Simulation summary

MgMo2CH4 (P-3m1, No. 164) by DFT-r2SCAN => total magnetization per formula unit 0.00 μ_B
Rb4BiGa(IO3)10 (C2) by r²SCANh => total magnetization per formula unit 0.00 μ_B
LaRbSe2 (R-3m, No. 166) by r²SCAN+rVV10 => total magnetization per formula unit 0.00 μ_B
Ga4HgAs4S (Cm, No. 8) by r²SCAN+rVV10 => total magnetization per formula unit 0.00 μ_B
Zn16Se15Br (Cm, No. 8) by DFT-PBEsol => total magnetization per formula unit 0.00 μ_B
NiCo3B4 (Pm, No. 6) by DFT-r2SCAN => total magnetization per formula unit 0.00 μ_B
Pt5Pd2Ni (I4/mmm, No. 139) by DFT-r2SCAN => total magnetization per formula unit 2.27 μ_B
Mn4As3P (Pmm2) by DFT-r2SCAN => total magnetization per formula unit 14.3 μ_B
CrNaF3 (Pnma, No. 62) by r²SCAN+U => total magnetization per formula unit 0.00 μ_B
VIrRuO6 (P42nm, No. 102) by DFT-r2SCAN => total magnetization per formula unit 2.0 μ_B
AlZn8Cu15PbSi7Te32 (P1, No. 1) by HSEsol => total magnetization per formula unit 0.00 μ_B
VCrRbI6 (P312, No. 149) by r²SCAN+U+rVV10 => total magnetization per formula unit 6.00 μ_B
Ga2KSbSe2 (P-4m2, No. 115) by r²SCAN+rVV10 => total magnetization per formula unit 0.00 μ_B
FrRaBiThO6 (P42/mmc) by DFT-r2SCAN => total magnetization per formula unit 0.00 μ_B
PtHg2I6 (P-1, No. 2) by vdW-DF3-opt2 => total magnetization per formula unit 0.00 μ_B
SnNiPF (P4/mmm) by DFT-PBE (remark: another spin order may be lower) => total magnetization per formula unit 0.78 μ_B
KAsTe2 (C2) by r²SCAN+rVV10 => total magnetization per formula unit 0.00 μ_B
Zr12O4N9 (R-3m) by DFT-r2SCAN => total magnetization per formula unit 0.00 μ_B
CuV3O7 (C2) by DFT-PBE => total magnetization per formula unit 2.00 μ_B